Computed values

| Formula | Space group | Method | Result |
|---|---|---|---|
| tantalum diphosphide | P6/mmm | MS1 | unit cell volume 43.28 Å³; number of atoms in the cell 3 |
| silica | Ima2 | MACE-MPA-0 (machine-learned potential) | unit cell volume 445.9 Å³; number of atoms in the cell 24 |
| tetragonal barium peroxide | - | WC | unit cell volume (Z = 2) 97.71 Å³; volume per atom 16.28 Å³ |
| Cd3 S2 Te4 Zn3 | Cm | GGA-PBEsol | unit cell volume 665.0 Å³; number of atoms in the cell 24; volume per atom 27.71 Å³ |
| Co2TeO6 | P2 | r2SCAN+U | unit cell volume (Z = 2) 174.8 Å³ |
| Cd1 F7 Hf1 Tl1 | Cmcm | r²SCAN | unit cell volume (40 atoms) 639.6 Å³; volume per atom 15.99 Å³ |
| Al1 Ga1 P2 | P3m1 | GFN1-xTB (tight binding) | unit cell volume 175.6 Å³; number of formula units Z 2 |
| Al3 Os4 Si1 | P4/mmm | HSE | unit cell volume 104.9 Å³; number of atoms in the cell 8 |
| Ga6 La2 Sc1 | P$\bar{6}$m2 | r²SCAN | unit cell volume (Z = 1) 197.8 Å³ |
| Cd1 Mg1 S3 Zn1 | P6$_{3}$mc | HSE | unit cell volume 271.8 Å³; number of atoms in the cell 12; volume per atom 22.65 Å³ |
| CuO | P4/mbm | r2SCAN+U | unit cell volume (Z = 4) 81.52 Å³ |
| As2 Sn2 Sr1 | C2/m | r²SCAN | unit cell volume (10 atoms) 280.2 Å³ |
| Na3TaSb2O9 | P-3m1 | GGA-PBE | unit cell volume (15 atoms) 191.7 Å³ |
| MnRhO2(SeO3) | P212121 | r2SCAN+U+rVV10 | unit cell volume (Z = 4) 360.0 Å³; volume per atom 11.25 Å³ |
| Ag3 Ca2 Sc1 | P4/mmm | GGA-PBEsol | unit cell volume (6 atoms) 134.1 Å³; volume per atom 22.35 Å³ |
| Ag2 Al1 In1 S2 Se2 | P1 | r²SCAN | unit cell volume 196.0 Å³; number of formula units Z 1 |
| Cu1 Mn2 Nb1 O6 | R3 | r²SCAN | unit cell volume (hexagonal axes, Z = 3) 324.5 Å³; volume per atom 10.82 Å³ |
| As1 La1 Se1 Sr1 | P2$_{1}$/m | r²SCAN | unit cell volume 244.8 Å³; number of formula units Z 2 |
| Cd2 Pb2 S3 Se1 | Pmm2 | PET-MAD-S 1.6 (machine-learned potential) | unit cell volume (8 atoms) 248.4 Å³ |
| Ge1 Ir1 Ti1 | P$\bar{6}$m2 | OFR2 | unit cell volume (Z = 1) 44.51 Å³ |
| rock-salt CaO | Fm-3m | GGA-PBEsol | unit cell volume 108.9 Å³; number of atoms in the cell 8 |
| As2 Au2 Cs1 La1 | P6$_{3}$/mmc | r²SCAN | unit cell volume 335.9 Å³; number of formula units Z 2 |
| Ge1 O8 Sn3 | Pmmm | PET-OMat-S (machine-learned potential) | unit cell volume 143.4 Å³; number of formula units Z 1 |
| I2 K1 Tl1 | I4/mmm | r²SCAN | unit cell volume 1583 Å³; number of formula units Z 8 |